Y6IrTe5 in C2/m
functional: r2SCAN+rVV10
orbital-resolved DOS at E_F for Y 4d (eV⁻¹ per Y atom): 0.67
orbital-resolved DOS at E_F for Ir 5d (eV⁻¹ per Ir atom): 0.060
orbital-resolved DOS at E_F for Te 5s (eV⁻¹ per Te atom): 0.004
orbital-resolved DOS at E_F for Te 5p (eV⁻¹ per Te atom): 0.075

Zr2Ta3Ru in P63/mmc
functional: DFT (r2SCAN)
orbital-resolved DOS at E_F for Zr 4d (eV⁻¹ per Zr atom): 0.37
orbital-resolved DOS at E_F for Ta 5d (eV⁻¹ per Ta atom): 0.53
orbital-resolved DOS at E_F for Ru 4d (eV⁻¹ per Ru atom): 0.18

CaCuBi in P63/mmc
functional: r2SCAN+rVV10
orbital-resolved DOS at E_F for Ca 3d (eV⁻¹ per Ca atom): 0.043
orbital-resolved DOS at E_F for Cu 3d (eV⁻¹ per Cu atom): 0.008
orbital-resolved DOS at E_F for Bi 6s (eV⁻¹ per Bi atom): 0.002
orbital-resolved DOS at E_F for Bi 6p (eV⁻¹ per Bi atom): 0.017

MoRh2Al8 in Immm
functional: DFT (r2SCAN)
orbital-resolved DOS at E_F for Mo 4d (eV⁻¹ per Mo atom): 0.27
orbital-resolved DOS at E_F for Rh 4d (eV⁻¹ per Rh atom): 0.17
orbital-resolved DOS at E_F for Al 3p (eV⁻¹ per Al atom): 0.10

Ir2Te2BrCl in Pmm2
functional: r2SCAN+rVV10
orbital-resolved DOS at E_F for Ir 5d (eV⁻¹ per Ir atom): 0.058
orbital-resolved DOS at E_F for Te 5s (eV⁻¹ per Te atom): 0.005
orbital-resolved DOS at E_F for Te 5p (eV⁻¹ per Te atom): 0.051
orbital-resolved DOS at E_F for Br 4p (eV⁻¹ per Br atom): 0.039
orbital-resolved DOS at E_F for Cl 3p (eV⁻¹ per Cl atom): 0.014

V4W4Mo3 in I4/mmm
functional: DFT (r2SCAN)
orbital-resolved DOS at E_F for V 3d (eV⁻¹ per V atom): 0.64
orbital-resolved DOS at E_F for W 5d (eV⁻¹ per W atom): 0.34
orbital-resolved DOS at E_F for Mo 4d (eV⁻¹ per Mo atom): 0.28

Mn6NiGaN2 in Fm-3m
functional: DFT (r2SCAN)
orbital-resolved DOS at E_F for Mn 3d (eV⁻¹ per Mn atom): 0.33
orbital-resolved DOS at E_F for Ni 3d (eV⁻¹ per Ni atom): 0.23
orbital-resolved DOS at E_F for Ga 4s (eV⁻¹ per Ga atom): 0.070
orbital-resolved DOS at E_F for Ga 4p (eV⁻¹ per Ga atom): 0.074
orbital-resolved DOS at E_F for N 2p (eV⁻¹ per N atom): 0.10

Mo2Ir3B5 in Imm2
functional: DFT (r2SCAN)
orbital-resolved DOS at E_F for Mo 4d (eV⁻¹ per Mo atom): 0.61
orbital-resolved DOS at E_F for Ir 5d (eV⁻¹ per Ir atom): 0.45
orbital-resolved DOS at E_F for B 2p (eV⁻¹ per B atom): 0.079